Computed values

Compound	Space group	Method	Result
Zr6MoIn5	P2/m	r2SCAN	unit cell volume 256.6 Å³; number of formula units Z 1; volume per atom 21.38 Å³
V6ZnSb	Pm-3	PET-OMat-S (machine-learned potential)	conventional cell volume 115.3 Å³; number of atoms in the cell 8; volume per atom 14.41 Å³